Simulation summary

* scheelite-type strontium chromate, La atom occupying a Sr lattice site (La_{Sr}), in the growth that favours it most: r2SCAN with HSE06 band edges (remark: further charges may be stable) formation energy in the +1 charge state with the Fermi level at the valence band maximum -2.83 eV, formation energy in the 0 charge state with the Fermi level at the valence band maximum -0.04 eV
* Al₂NaLiS₄ [I-4, No. 82]: PET-MAD-S 1.6 (machine-learned potential) Hill shear modulus 18.14 GPa, Hill Young's modulus EH 47.80 GPa, elastic constant C11 71.09 GPa, elastic constant C12 28.41 GPa, elastic constant C13 37.71 GPa, elastic constant C33 47.71 GPa
* Ga3SiCN3 [Pm]: r²SCAN shear modulus 133 GPa, modulus of elasticity in tension 328 GPa, Poisson ratio 0.23, D_calc 5.48 g cm⁻³, K 205 GPa, AU 0.16
* bismuth dioxide [C2/c, No. 15], free holes: r2SCAN + spin-orbit coupling Seebeck coefficient α for a doping density of 1e+18/cm³ at 900 K 828 uV/K, Seebeck coefficient α for a doping density of 1e+19/cm³ at 900 K 635 uV/K, Seebeck coefficient α for a doping density of 1e+20/cm³ at 900 K 437 uV/K, Seebeck coefficient α for a doping density of 1e+21/cm³ at 900 K 238 uV/K
* KAlGeO4 [I-4], on the lattice of KAlSiO4: SOGGA11 (remark: without LO-TO splitting) maximum zone-center phonon frequency (no LO-TO splitting) 914 cm-1
* KLi4Cu3F12 [Im-3]: r²SCAN R at λ = 450 nm 7 %, R at λ = 550 nm 10 %, R at λ = 633 nm 8 %, R at λ = 650 nm 8 %
* IrN2Cl4 [P-1]: r2SCAN+rVV10 maximum spin moment within an atomic sphere 0.36 μ_B
* AlInAs₂(100) [zincblende (110)]/LaLuO₃(001) heterointerface, lattice match 2: r2SCAN+rVV10 with HSE06 band edges hole barrier from AlInAs₂ into LaLuO₃ 2.68 eV, electron barrier from LaLuO₃ into AlInAs₂ -2.48 eV
* AgTlI₃ [P2₁/m, No. 11]: r2SCAN+rVV10 R at λ = 450 nm 15 %, R at λ = 550 nm 10 %, R at λ = 633 nm 24 %, R at λ = 650 nm 25 %
* BP(110)/AlAs(110) heterointerface: r2SCAN+rVV10 with HSE06 band edges hole barrier from BP into AlAs 0.45 eV, electron barrier from AlAs into BP 0.42 eV
* strontium metatantalate [C2/m, No. 12]: r²SCAN shear modulus 52.0 GPa, modulus of elasticity in tension 133 GPa, Poisson ratio 0.28, D_calc 6.85 g cm⁻³, K 97.1 GPa, AU 1.0
* ZrSn3S7Se [P3m1]: HSE06+D3(BJ) calculated band gap 1.25 eV
* Pr2Te4O11 [C2/c]: GGA-PBE (remark: 4f levels left out) calculated band gap 3.33 eV
* AuNa₃Cl₆ [P2₁/c, No. 14]: r2SCAN+rVV10 energy above the hull (EAH) 44 meV per atom, cohesive energy 2.96 eV per atom, D_calc 3.33 g cm⁻³, formation energy with SOC -1.460 eV per atom
* Li3Co9O16 [P1]: HSE calculated lowest direct bandgap 1.85 eV
* Pt₂SrSb₂ [P4/nmm, No. 129]: GGA-PBEsol formation energy from the elements -0.77 eV per atom